According to DFT (r2SCAN), hexagonal LaYIn in P6_3/mmc, no. 194 has a volume of 30.7 Å^3/atom.